Computed values

formula & space group & case & method & remark & result \\
\hline
La2O2S (0001) on top of LaOS (111), coincidence cell 2 & - & - & r²SCAN+rVV10 & - & work of separation (WoS) 0.861 J/m2; smallest cross-interface atomic separation 2.30 Å; interfacial dipole 0.903 eV \\
Sr(SCN)2 & C2/c & electrons in the conduction band & r²SCAN + spin-orbit coupling & - & Seebeck coefficient (1e+18 cm⁻³ doping, 900 K) -796 μV/K; Seebeck coefficient (1e+19 cm⁻³ doping, 900 K) -597 μV/K; Seebeck coefficient (1e+20 cm⁻³ doping, 900 K) -399 μV/K; Seebeck coefficient (1e+21 cm⁻³ doping, 900 K) -199 μV/K \\
LaCuO2 (11-20) on top of TiO2 (100) [P4_2/mnm] & - & - & r²SCAN+rVV10 & - & work of separation (WoS) 0.500 J/m2; smallest cross-interface atomic separation 2.68 Å; interfacial dipole -1.64 eV \\
RbPu2Br6 & P-31m & - & r²SCAN+rVV10 & - & calculated direct band gap 0.30 eV; calculated energy gap including spin-orbit interaction 0.27 eV \\
K4CaNp3O12 & Im-3m & - & r²SCAN+U & - & ΔHf -2.86 eV per atom \\
Rb2KIrF6 & C2/m & - & r²SCAN shifted to the HSE06 gap & - & energy at which direct absorption first reaches 1 per micrometre 5.03 eV; calculated E_onset − Eg 0.25 eV; energy at which direct absorption first reaches 10 per micrometre 9.09 eV; 589 nm absorption coefficient due to k-conserving transitions 0.00 per μm; ideal solar cell efficiency for a 0.5 μm thick absorber with direct absorption only 0.0 % \\
AgHg2AlTe4 & I-42m & - & DFT (r2SCAN) & - & ΔHf -0.32 eV per atom \\
Hf8Ti2FeSb5 & I422 & - & DFT (r2SCAN) & - & shortest Fe–Sb distance 2.72 Å; NN Ti–Ti separation 2.72 Å; shortest Ti–Sb distance 2.79 Å; shortest Hf–Fe distance 2.83 Å \\
La2PdGa12 & P4/nbm & - & DFT (r2SCAN) & - & electric field gradient Vzz at La -1.21 ×10²¹ V/m²; (Vxx − Vyy)/Vzz at the La site 0.18; abs(CQ) for La 6.00 MHz; highest zero-field quadrupole resonance frequency of the La nuclei 1.28 MHz; electric field gradient Vzz at Pd 0.51 ×10²¹ V/m²; (Vxx − Vyy)/Vzz at the Pd site 0.00 \\
Na2ZnGeBr6 & R3 & - & DFT (r2SCAN) & - & r2SCAN band gap without spin-orbit coupling 3.59 eV \\
Ba2PdAu & Fm-3m & - & DFT (r2SCAN) & - & 5p orbital population per Ba atom (occupied states) 6.0; centroid of the occupied Ba 5p PDOS (EF = 0) -14.22 eV; 4d orbital population per Pd atom (occupied states) 9.7; centroid of the occupied Pd 4d PDOS (EF = 0) -2.54 eV; 5d orbital population per Au atom (occupied states) 9.8; centroid of the occupied Au 5d PDOS (EF = 0) -4.74 eV \\
amorphous 69.1ZnO·17.6In2O3·9.7MgO·3.6Ga2O3 & - & - & DFT (r2SCAN) & a learned potential made the glass & static dielectric constant ε0 12.907 \\